First-principles data

crystal & symmetry & functional & remark & net magnetic moment [μB/formula unit] \\
\hline
Nb₆BaS₈ & R3̄, #148 & DFT-PBE & - & 0.00 \\
PaTe₃ & P2₁/m, #11 & r2SCAN+rVV10 & the magnetic order is undecided & 0.00 \\
NaOs2O6 & Fm-3m & DFT-r2SCAN & - & 0.00 \\
HgZnFe₂Sb₄ & P3̄m1, #164 & DFT-PBE & another spin order may be lower & 2.26 \\
Ni₂RbCsI₆ & P6₃/mmc, #194 & r2SCAN+rVV10 & - & 0.00 \\
Sn₂OIF & Ama2, #40 & DFT-r2SCAN & - & 0.00 \\
FeK₂N₂ & I4/mmm, #139 & DFT-r2SCAN & - & 0.00 \\
FeMgO₂ & P4/mmm, #123 & DFT-r2SCAN & another spin order may be lower & 3.23 \\
IrCo6Ag5 & Cmmm & r2SCAN+rVV10 & another spin order may be lower & 12.76 \\
PbCo₁₃La₆ & I4/mcm, #140 & DFT-r2SCAN & - & 20.77 \\
Li2MgSiSe4 & I-4 & DFT-r2SCAN & - & 0.00 \\
Ir₃CoFe₄ & Im3̄m, #229 & DFT-r2SCAN & - & 17.72 \\